Calculated properties

r²SCAN gives Sc₄C₂P (space group Cmcm, #63) a Sc 3d partial density of states at the Fermi level per eV per Sc atom of 0.24, a C 2p partial density of states at the Fermi level per eV per C atom of 0.028 and a P 3p partial density of states at the Fermi level per eV per P atom of 0.034.
r²SCAN predicts that LaAu₂GaGe (space group P4/nmm, #129) has a N(EF) with SOC of 0.34 per eV per atom.
r²SCAN gives SrCuSb₂O₅ (space group R-3, #148) a density of 5.64 g/cm³, a formation energy with respect to competing phases of 76 meV/atom, an E_coh of 4.52 eV/atom and a DOS at the Fermi level of 0.03 per eV per atom.
PBEsol gives CoNi7B4 (space group Amm2) a heat of formation of -0.34 eV/atom.